First-principles data

[HSE06] baddeleyite-type HfO2, complex of a magnesium-for-hafnium substitution and a magnesium-for-hafnium substitution: association energy (Mg_Hf^2- + Mg_Hf^0 ⇌ (Mg_Hf-Mg_Hf)^2-, > 0 is attractive) = 0.67 eV